DFT results

Q: What does DFT-HSE06 give for Na₂CdTeS (P3m1)?
A: The calculated lowest direct bandgap is 2.27 eV, the calculated Eg (with SOC) is 2.00 eV and the calculated lowest direct bandgap including spin-orbit interaction is 2.00 eV.

Task: estimate the DFT-HSE06 result for CsMn₂SnCl₈ (P3̄).
Answer: calculated lowest direct bandgap 2.09 eV and calculated Eg (with SOC) 0.93 eV

Task: estimate the DFT-HSE06 result for Sr3LaMnCrO8 (Amm2).
Answer: calculated lowest direct bandgap 3.60 eV

Q: What does DFT-HSE06 give for Ba₅Sb₂O₂ (C2/m)?
A: The calculated lowest direct bandgap is 1.64 eV, the calculated Eg (with SOC) is 1.53 eV and the calculated lowest direct bandgap including spin-orbit interaction is 1.56 eV.

Task: estimate the DFT-HSE06 result for C20H25NO4 (P1).
Answer: calculated lowest direct bandgap 3.88 eV and calculated Eg (with SOC) 3.82 eV

Q: What does DFT-HSE06 give for CrVO4-type InPO4 (Cmcm)?
A: The calculated lowest direct bandgap is 4.95 eV and the calculated Eg (with SOC) is 4.70 eV.
Measurements on it find a band gap of 4.5 eV (orthorhombic).

Q: What does DFT-HSE06 give for Li₃Rh₂NpS₆ (C2/m)?
A: The calculated lowest direct bandgap is 1.37 eV.

Task: estimate the DFT-HSE06 result for Rb₂Mg₂S₃ (C2/m).
Answer: calculated lowest direct bandgap 3.44 eV

Task: estimate the DFT-HSE06 result for SrAs (Immm).
Answer: calculated lowest direct bandgap 1.18 eV and calculated Eg (with SOC) 0.39 eV

Task: estimate the GW (G₀W₀@r2SCAN) result for BaLa₂PdO₅ (P4/mbm).
Answer: calculated lowest direct bandgap 4.33 eV, Z_VBM 0.75, renormalisation factor Z at the conduction-band minimum 0.76, calculated Eg (with SOC) 4.31 eV and calculated lowest direct bandgap including spin-orbit interaction 4.31 eV

Q: What does DFT-HSE06 give for RbCoIrCl₆ (C2)?
A: The calculated lowest direct bandgap is 3.56 eV and the calculated Eg (with SOC) is 3.32 eV.

Task: estimate the HSEsol result for BiAl(BO₃)₂ (R3̄).
Answer: calculated lowest direct bandgap 5.77 eV, density ρ 5.89 g/cm3 and formation energy ΔEcp relative to the most competing phases 30 meV/atom

Task: estimate the DFT-HSE06 result for Mn₇V₅O₁₆ (P2₁/c).
Answer: calculated lowest direct bandgap 1.76 eV

Q: What does DFT-HSE06 give for Ge₃SiO₈ (Immm)?
A: The calculated lowest direct bandgap is 4.47 eV.

Q: What does DFT-HSE06 give for Na₂MnSnSe₄ (I4̄)?
A: The calculated lowest direct bandgap is 2.21 eV and the calculated Eg (with SOC) is 2.19 eV.

Q: What does GW (G₀W₀@r2SCAN) give for chalcopyrite MgSnSb₂?
A: The calculated lowest direct bandgap is 1.13 eV, the Z_VBM is 0.75, the renormalisation factor Z at the conduction-band minimum is 0.77, the calculated Eg (with SOC) is 0.95 eV and the calculated lowest direct bandgap including spin-orbit interaction is 0.95 eV.

Q: What does DFT-HSE06 give for MnZrO₃ (R3̄)?
A: The calculated lowest direct bandgap is 4.68 eV.

Q: What does DFT-HSE06 give for AlSe (R3̄m)?
A: The calculated lowest direct bandgap is 2.71 eV and the calculated Eg (with SOC) is 1.71 eV.

Q: What does DFT-HSE06 give for C₇H₁₄Cl₂N₆OS₂ (P1̄)?
A: The calculated lowest direct bandgap is 3.99 eV and the calculated Eg (with SOC) is 3.97 eV.

Q: What does DFT-HSE06 give for CaSnO₃ (Pnma)?
A: The calculated lowest direct bandgap is 4.32 eV.

Q: What does DFT-HSE06 give for Ba₂ThIrO₆ (Fm3̄m)?
A: The calculated lowest direct bandgap is 1.51 eV.

Q: What does DFT-HSE06 give for Gd2TiO5 (Pnma)?
A: The calculated lowest direct bandgap is 5.25 eV.

Task: estimate the DFT-HSE06 result for LiMnCl3 (C2/m).
Answer: calculated lowest direct bandgap 5.41 eV

Task: estimate the GW (G₀W₀@r2SCAN) result for SrCaZnP₂ (Cmc2₁).
Answer: calculated lowest direct bandgap 2.08 eV, Z_VBM 0.76, renormalisation factor Z at the conduction-band minimum 0.79, calculated Eg (with SOC) 1.86 eV and calculated lowest direct bandgap including spin-orbit interaction 2.08 eV